compound, space group, method, result
cobalt monoaluminide, R-3m, PBEsol, "volume of the unit cell (hexagonal axes, Z = 3) 71.72 Å³"
HfV5W2, I4/mmm, HSE06, volume of the unit cell (16 atoms) 235.8 Å³
Ta3MoFe2, P4/mmm, r2SCAN, volume of the unit cell 90.90 Å³; number of formula units Z 1
BaCaHf2O6, P4/mmm, LDA, volume of the unit cell 134.9 Å³; number of atoms in the cell 10
Tl2BiSbTe4, C2/m, PBE, volume of the unit cell (Z = 2) 563.5 Å³
BaCaSnS4, I-4, PBE, volume of the unit cell 418.5 Å³; number of atoms in the cell 14; volume per atom 29.89 Å³
La2PBr2, C2/m, BEEF-vdW, volume of the unit cell (10 atoms) 332.8 Å³
Be4In3Al5S16, P1, r2SCAN, volume of the unit cell 579.0 Å³; number of formula units Z 1
Ti3RhMnCo, I4/mmm, MACE-MPA-0 (machine-learned potential), volume of the unit cell 328.6 Å³; number of atoms in the cell 24
La4SeS3O4, Cm, r2SCAN, volume of the unit cell (24 atoms) 476.7 Å³; volume per atom 19.86 Å³
Cd2Zn3Al, R-3m, HSE06, "volume of the unit cell (hexagonal axes, 18 atoms) 327.8 Å³; volume per atom 18.21 Å³"
BaCaO2, P4/mmm, MACE-MPA-0 (machine-learned potential), volume of the unit cell 73.80 Å³; number of formula units Z 1; volume per atom 18.45 Å³
Ru2Pt, Immm, SevenNet-l3i5 (machine-learned potential), volume of the unit cell (Z = 2) 87.24 Å³
WPtCu, P4/nmm, PET-OMat-S (machine-learned potential), volume of the unit cell (Z = 2) 86.99 Å³; volume per atom 14.50 Å³
CrMn2AlB4, Pmmm, MACE-MPA-0 (machine-learned potential), volume of the unit cell (8 atoms) 68.47 Å³
Y4CPb2, I4/mmm, PBEsol, volume of the unit cell 360.5 Å³; number of atoms in the cell 14
Nb3Mo, Fmmm, SG4, volume of the unit cell 539.0 Å³; number of atoms in the cell 32
CrAuSe4, P2/m, r2SCAN, volume of the unit cell 136.0 Å³; number of atoms in the cell 6; volume per atom 22.67 Å³
BaFCl, F-43m, PET-OMAD-S (machine-learned potential), volume of the unit cell 317.6 Å³; number of atoms in the cell 12; volume per atom 26.46 Å³
Sr6SnPbO2, I4/mmm, PET-MAD-S 1.6 (machine-learned potential), volume of the unit cell 549.9 Å³; number of formula units Z 2
Cu2CdGeTe4, I-42m, r2SCAN+rVV10, volume of the unit cell 450.9 Å³; number of formula units Z 2; volume per atom 28.18 Å³
Ga2B3NSb4, R3m, MACE-MPA-0 (machine-learned potential), volume of the unit cell (hexagonal axes) 564.7 Å³; number of atoms in the cell 30; volume per atom 18.82 Å³
alpha-anhydrous magnesium sulfate, -, r2SCAN, volume of the unit cell (24 atoms) 264.7 Å³
Hf3CoNi2Al3, P-62m, r2SCAN, volume of the unit cell 138.3 Å³; number of atoms in the cell 9; volume per atom 15.37 Å³